CdZn2S3 in P3m1; PET-OMAD-S (machine-learned potential); unit-cell volume (Z = 1) 125.8 Å³
demicheleite-(Br) (BiSBr); PBE+D3(BJ); unit cell volume 321.3 Å³; number of formula units Z 4
V3Cr3Pd2 in R32; SevenNet-0 (machine-learned potential); cell volume (hexagonal axes, Z = 3) 317.7 Å³
Cs4Rb2ZnFeO5 in Cm; r²SCAN+U; unit cell volume 632.3 Å³; number of atoms in the cell 26
B2 VRu in Pm-3m; MS0; cell volume (Z = 1) 26.68 Å³
ZrSi2O6 in C2/c; r²SCAN+rVV10; unit cell volume (Z = 4) 457.2 Å³
Sr4Sn2SiGe3 in Cm; r2SCAN meta-GGA; unit cell volume 559.4 Å³; number of formula units Z 2
Ba8O7 in Fm-3m; r²SCAN+rVV10; unit-cell volume 1348 Å³; number of formula units Z 4
VAsO5 in P4/nmm; rev-vdW-DF2; cell volume 177.0 Å³; number of atoms in the cell 14
InAlN2 in P3m1; DFT (PBEsol); cell volume V 154.9 Å³; number of atoms in the cell 12; volume per atom 12.91 Å³
ZrW5N6 in P-31m; r2SCAN meta-GGA; unit cell volume (Z = 1) 124.3 Å³; volume per atom 10.36 Å³
RuNiCu3 in I4mm; PET-OMat-S (machine-learned potential); cell volume (10 atoms) 120.7 Å³
HfZrIn in P4/nmm; DFT (PBEsol); unit cell volume (Z = 2) 134.2 Å³
CoPd2Fe in P4/mmm; DFT (PBE); volume of the conventional unit cell 54.33 Å³; number of atoms in the cell 4
CdNb2O6 in C2/m; MS-PBEl; unit cell volume (Z = 2) 247.6 Å³
ZnTe in P6422; DFT-LDA; cell volume (Z = 3) 144.2 Å³
La4N2O3 in C2/m; MACE-MPA-0+D3(BJ) (machine-learned potential); cell volume 339.0 Å³; number of formula units Z 2; volume per atom 18.84 Å³
Co3Ni3BP2 in P-62m; r2SCAN meta-GGA; cell volume V (9 atoms) 89.28 Å³; volume per atom 9.920 Å³
MgMnGe2N4 in Cm; MACE-MPA-0 (machine-learned potential) (remark: not the ground state); conventional cell volume (Z = 2) 216.7 Å³
Zn2TeS in I-42d; r2SCAN meta-GGA; unit cell volume 379.0 Å³; number of atoms in the cell 16
L12 Zr3Al; DFT-LDA; unit cell volume 78.92 Å³; number of atoms in the cell 4; volume per atom 19.73 Å³
LiPtRhO4 in P2/m; r2SCAN meta-GGA; unit cell volume (7 atoms) 80.85 Å³
Au2SnBi in P3m1; r2SCAN meta-GGA; unit cell volume 391.6 Å³; number of atoms in the cell 16; volume per atom 24.48 Å³
In6AsP2Sb3 in C2/m; PET-OMAD-S (machine-learned potential); unit cell volume (Z = 2) 580.6 Å³